First-principles data

PuCmFe4 in P-3m1
functional: DFT (r2SCAN)
formation energy: 0.03 eV/atom

SnHgCu2TeSe3 in Cm, neutral vacant Se site (Va_Se), Se-rich limit
functional: r2SCAN+rVV10
formation energy: 1.53 eV

In3Se4 in R-3m
functional: r2SCAN+rVV10
absorption of a small sphere in water (400 to 700 nm): 7.9 μm²/μm³
absorption of a small sphere in water (700 to 1350 nm): 12 μm²/μm³

ZnIn2GeN4 in I-42m
functional: DFT (r2SCAN)
nearest neighbours (Ge–N): 1.88 Å
nearest neighbours (Zn–N): 2.09 Å
nearest neighbours (In–N): 2.14 Å

glassy (La0.65Al0.35)2O3
functional: r2SCAN+rVV10
remark: a learned potential made the glass
Cahill-Pohl minimum thermal conductivity at 300 K: 0.81 W/(m K)
Cahill-Pohl minimum thermal conductivity at high temperature: 0.89 W/(m K)
longitudinal speed of sound: 4.90 km/s
transverse speed of sound: 2.47 km/s

AlAuLa in Imm2
functional: DFT (PBEsol)
volume: 22.7 Å³/atom

PtNa2H6 in Fm-3m, Nd substituting for Na (Nd_Na)
functional: r2SCAN with HSE06 band edges
zero phonon line (hole capture at charge +1): 3.38 eV
relaxation energy (hole capture at charge +1): 0.49 eV
mean phonon energy (hole capture at charge +1): 154 meV
classical barrier to nonradiative capture (hole capture at charge +1): 4.29 eV
emission peak if radiative (hole capture at charge +1): 2.89 eV

Sr3AsP2 in P-62m
functional: DFT (r2SCAN)
electron-phonon coupling λ with 0.05 holes per atom in r2SCAN: 0.201
logarithmic mean energy of the phonons that couple with 0.05 holes per atom in r2SCAN: 13.9 meV
superconducting temperature by anisotropic theory with 0.05 holes per atom in r2SCAN: 0.0 K
superconducting temperature with 0.05 holes per atom in r2SCAN: 0.0 K

Zn2MnSc8 in C2/m
functional: DFT (r2SCAN)
formation energy: -0.12 eV/atom

CoLiCsSe2 in I-4m2
functional: r2SCAN+rVV10
volume: 24.8 Å³/atom

IrLa2Si3 in Fmmm
functional: DFT (r2SCAN)
colour CIELAB (L*): 75
colour CIELAB (a*): -1
colour CIELAB (b*): 2
colour CIELAB (C*): 2

CuAuBa in P-6m2, Ni substituting for Au (Ni_Au), 1 in every 8 substituted
functional: DFT (LDA)
remark: doubtful
density of states within about 0.4 eV of the Fermi level: 0.409 states/eV per atom

Ni2Ta in I4/mmm
functional: SOGGA
formation energy: -0.34 eV/atom

AlIr2Sr2Si in P4mm
functional: DFT (r2SCAN)
resistivity times mean free path along worst axis: 21.8 ×10⁻¹⁶ Ω m²

SnSe in I4/m
functional: hybrid DFT (HSE06)
theoretical band gap: 1.30 eV
experiment: SnSe (orthorhombic, Pnma): band gap 0.9 eV

TlInPo2 in I4/mcm
functional: r2SCAN+rVV10
energy above hull: 0.0 meV/atom
cohesive energy: 2.81 eV/atom
density: 8.87 g/cm³
formation energy with spin-orbit coupling: -0.246 eV/atom

Rb4AsH in C2/c
functional: r2SCAN+rVV10
electrons per atom (filled shells, H 1s): 1.6
band centre from the valence band top (filled shells, H 1s): -2.43 eV

Cs2GeBr2Cl4 in I4/mmm
functional: r2SCAN+rVV10 shifted to the HSE06 gap
refractive index at long wavelengths: 1.82
electronic permittivity: 3.31
refractive index at 589 nm: 1.87
birefringence at long wavelengths: 0.047
birefringence at 589 nm: 0.063
onset of direct absorption at 1 per μm: 3.13 eV

CuAgNaF6 in P42nm
functional: r2SCAN+U
volume: 12.8 Å³/atom

C14H12Br2CoO6 in C2/c
functional: hybrid DFT (HSE06)
theoretical band gap: 2.88 eV

PtCu3 in Pm-3m, -1.2% biaxial strain in the (001) plane
functional: DFT (PBEsol)
remark: without LO-TO splitting
highest zone-center phonon: 247 cm-1

RuNbSb half-Heusler
functional: DFT (r2SCAN)
vibrational free energy (50 K): 34 meV/atom
vibrational free energy (100 K): 31 meV/atom
vibrational free energy (200 K): 15 meV/atom
vibrational free energy (298 K): -12 meV/atom
vibrational free energy (600 K): -137 meV/atom
vibrational free energy (1000 K): -361 meV/atom

YCrO4 in I4122
functional: r2SCAN+U
other spins edge below the valence band top: 2.08 eV
other spins edge above the conduction band bottom: 0.65 eV

Ba3Zn2In2Sn4 in P-3m1
functional: DFT (r2SCAN)
volume: 32.5 Å³/atom

nickel thiophosphate in C2/m
functional: r2SCAN+rVV10
elastic constant (C46): -2.0 GPa

CoSi64 in P-43m
functional: DFT (r2SCAN)
remark: metallic, and in good metals electrons carry most of the heat
bulk over shear modulus: 1.52
longitudinal sound speed: 8.72 km/s
transverse sound speed: 5.16 km/s
mean sound speed: 5.72 km/s
Debye temperature: 629 K
minimum lattice thermal conductivity: 1.4 W/(m K)

WMnZn2O6 in R3
functional: r2SCAN+U
nearest neighbours (W–O): 1.85 Å
nearest neighbours (Zn–O): 1.91 Å
nearest neighbours (Mn–O): 2.11 Å

Sc2GaAlO6 in R3m, Ga vacancy
functional: the study of a defect (r2SCAN, against HSE06's band edges, with one trapped carrier's self-interaction removed)
defect's formation energy in mid-gap, under the growth that favours it: 2.95 eV

RhCeAsO in P4/nmm
functional: DFT (r2SCAN)
magnetic moment: 0.00 μB/atom

NiMgGe in Pnma
functional: DFT (r2SCAN)
plasma energy: 4.6 eV
root mean square Fermi speed: 0.56 ×10⁶ m/s
coupling weighted logarithmic mean phonon energy: 15 meV
coupling weighted root mean square phonon energy: 19 meV
lambda times mean square phonon energy: 120 meV²
phonon energy below which half of lambda lies: 14 meV

LaY7O12 in I212121, (111) surface, ending in 2 O over 4 O, 2 O and 4 O, from the bulk band edges
functional: DFT (r2SCAN)
surface electron affinity: 1.58 eV

IrRhV in Cmcm
functional: DFT (r2SCAN)
remark: metallic, and in good metals electrons carry most of the heat
bulk over shear modulus: 2.21
longitudinal sound speed: 5.80 km/s
transverse sound speed: 3.08 km/s
mean sound speed: 3.44 km/s
Debye temperature: 429 K
minimum lattice thermal conductivity: 1.2 W/(m K)